[HSE] Tl₂H₂S (C2/m, monoclinic): calculated direct band gap = 1.95 eV, calculated E_gap with SO coupling = 1.48 eV, calculated min. direct gap (incl. SOC) = 1.81 eV
[PBEsol+DMFT] VW₃S₂Se₆ (P6̄m2, hexagonal): maximum long-time d-shell magnetic moment in the paramagnetic phase = 0.564 μB, max. d-shell μ_inst = 1.870 μB, quasiparticle mass renormalisation = 1.540
[r2SCAN+rVV10] trigonal GeSb₂Te₄: volume per atom = 31 Å^3/atom
[SCAN] GaF₃ (R3̄c, rhombohedral): calculated E_gap = 5.7 eV [observed: band gap = 9.8 eV]
[r²SCAN] DyLuIrAu (F-43m): electrical resistivity of a square nanowire 8 nm wide at 300 K (r2SCAN) = 21.3 μΩ cm
[r²SCAN] CdZrN₂ (I4₁/amd, tetragonal): directionally averaged hole effective mass (harmonic mean) = 0.578 m_0, Hill shear modulus = 89.28 GPa, polycrystalline Young's modulus (Hill) = 230.3 GPa, single-crystal elastic constant C11 = 331.1 GPa, single-crystal elastic constant C12 = 169.4 GPa
[r²SCAN] Ca2Cu2Sn (C2/c): Ca 3d partial density of states at the Fermi level per eV per Ca atom = 0.27, Cu 3d partial density of states at the Fermi level per eV per Cu atom = 0.036, Sn 5s partial density of states at the Fermi level per eV per Sn atom = 0.017, Sn 5p partial density of states at the Fermi level per eV per Sn atom = 0.17
[GGA-PBEsol] InGa₃Al₄N₈ (P3m1, trigonal), P = 12 GPa: effective mass of electrons = 0.35 m_0
[r²SCAN] Sc₆NiRu (I4/mmm, tetragonal): Sc 3d partial density of states at the Fermi level per eV per Sc atom = 0.62, Ni 3d partial density of states at the Fermi level per eV per Ni atom = 0.44, Ru 4d partial density of states at the Fermi level per eV per Ru atom = 0.25
[r²SCAN] CuNi₅S₈ (F4̄3m, cubic): bulk modulus K = 105 GPa
[PBEsol + SOC] SrIr₂In₂ (I4/mmm, tetragonal): highest phonon energy ħω_max = 27 meV
[GGA-PBEsol] FeCN2 (P63/mmc), (11-20) surface, 6.1 Å film (remark: not the ground state): net spin moment = 0.7 μ_B/atom
[r²SCAN] Be₅Te₃Se₂ (I4̄m2, tetragonal), at a temperature of 300 K: lattice contribution to the thermal conductivity parallel to a = 42 W/m-K, lattice thermal conductivity κ_l in the b direction = 42 W/m-K, c-axis lattice thermal conductivity = 22 W/m-K
[r2SCAN+rVV10] Tl₃PaPu₂Te₆ (C2/m, monoclinic): centroid of the occupied Te 5p PDOS (E_F = 0) = -2.97 eV
[the study of adsorption in HSE06 (starting from r2SCAN's structures)] anatase (TiO₂), (1 0 1)-oriented surface: H₂O adsorption energy (HSE06) = -0.66 eV, NH₃ adsorption energy (HSE06) = -0.87 eV, adsorption energy of H₂O relative to that of NH₃ at the HSE06 level = 0.21 eV
[r2SCAN+rVV10 with HSE06 band edges] P2/c InNbO4(010) on C2/c Ta2O5(110), fit 3: band offset VBM(InNbO₄) − VBM(Ta₂O₅) = -0.334 eV, band offset CBM(InNbO₄) − CBM(Ta₂O₅) = -0.152 eV
[GGA-PBEsol] Mg₈Ag₃In₃ (P4/mmm, tetragonal): ΔE_f = -0.2 eV atom⁻¹
[r2SCAN+U] Cs2NpI5Br (I4mm): energy above the convex hull = 3 meV/atom, volumetric mass density = 4.77 g/cm³
[CHGNet 0.3.0 (machine-learned potential)] B-Ta₂O₅ (C2/c, monoclinic), under biaxial strain of +2% in the (100) plane: energy difference ΔE with respect to the unstrained lattice = 6.236 meV/atom, ⟨σ_∥⟩ (tension positive) = 3.887 GPa
[r²SCAN] BaMn₄O₈ (I4/m, tetragonal), (1 2 1)-oriented surface, terminated by 3 O over Mn: atom-projected moment m of the Mn atoms closest to the surface = 3.08 μB
[r²SCAN] Ca4NiO5 (C2/m): ΔE_f = -2.7 eV atom⁻¹
[r2SCAN-L] Hf₅TiRh₄ (P4/mmm, tetragonal): average DOS within approximately ±0.2 eV of the Fermi level = 0.819 states/eV per atom
[r²SCAN] K7TaAs4 (Pmn21), neutral K vacancy (16-fold site), 24-atom cell, from the pure elements: energy of formation = 1.1 eV
[r²SCAN] La3Rh4Ge4 (Immm), neutral Ge vacancy, site 4i at 0 0 0.45, Ge-rich: energy of formation = 2.2 eV
[r2SCAN with HSE06 band edges] cotunnite HfO₂ (Pnma, orthorhombic), substitutional Sc on the Hf site (Sc_{Hf}): (+/-) defect level above the top of the valence band = 0.68 eV, (+/-) defect level below the bottom of the conduction band = 4.29 eV
[r2SCAN+rVV10 with HSE06 band edges] CdZnSe2 (Pmn21), Cd vacancy (remark: further charges may be stable): E_ZPL (electron capture, initial charge -1) = 1.00 eV, Franck–Condon relaxation energy on electron trapping by the -1 charge state = 0.29 eV, mean phonon energy E_ph for capture of an electron by the -1 charge state = 17 meV, lower bound to the Huang-Rhys S factor for electron capture at a centre in charge state -1 = 17.4, classical activation energy for non-radiative electron capture by a centre of charge -1 = 0.44 eV, E_em (radiative e⁻ capture, initial charge -1) = 0.71 eV
[r2SCAN+rVV10 with dielectric-dependent hybrid r2SCAN band edges] film of tetragonal CuGaSe₂(110) on cubic GaAs(110) (remark: this method missed its lab check): band offset CBM(CuGaSe₂) − CBM(GaAs) = -0.18 eV
[HSE06 + SOC] orthorhombic RuB₂, CB electrons: thermopower at 600 K for a doping level of 1e+18 cm⁻³ = 2 μV K⁻¹, thermopower at 600 K for a doping level of 1e+19 cm⁻³ = 2 μV K⁻¹, thermopower at 600 K for a doping level of 1e+20 cm⁻³ = 2 μV K⁻¹, thermopower at 600 K for a doping level of 1e+21 cm⁻³ = 1 μV K⁻¹
[r2SCAN+rVV10] cubic YIr₂(111)/monoclinic Ta₂O₅(110) (remark: this method failed a lab check: work of separation): W_sep = 2.52 J/m²
[r2SCAN+rVV10 with HSE06 band edges] film of monoclinic ZnWO₄(010) on 4H-CdBr₂(0001) [4H polytype]: band offset VBM(ZnWO₄) − VBM(CdBr₂) = -0.42 eV, band offset CBM(ZnWO₄) − CBM(CdBr₂) = 0.04 eV
[GGA-PBEsol] kagome Fe₃Sn₂: ΔE_f = 0.0 eV atom⁻¹
[r2SCAN + SOC] HgGa₄Sb₄Te (R3m, rhombohedral), p-type conduction (remark: The undoped crystal's own electrons and holes change the coefficient by 10 μV/K or more up to 10¹⁸ per cm³ at 300 K, up to 10¹⁹ at 600 K and up to 10¹⁹ at 900 K, and the second set's often at heavier doping and lower temperature too. Those values, of which some even have their sign reversed, hang on the gap, and on giving electrons and holes the same relaxation time. r2SCAN can close a real gap. HSE06 gives these bands a gap of 0.34 eV): (PF/τ)_max (600 K, abs(S) ≥ 100 μV/K) = 6.8 ×10¹⁰ W/(m K² s), (PF/τ)_max (900 K, abs(S) ≥ 100 μV/K) = 15 ×10¹⁰ W/(m K² s)